DFT results

compound	symmetry	functional	result
Hf4Al3C6	P63/mmc	r²SCAN	bulk modulus B_0 217 GPa
La15Y4Sc	P4/mmm	r²SCAN	elastic stiffness constant C11 43.1 GPa; elastic stiffness constant C12 13.8 GPa; elastic stiffness constant C13 18.8 GPa; elastic stiffness constant C33 42.6 GPa; elastic stiffness constant C44 26.2 GPa; elastic stiffness constant C66 25.4 GPa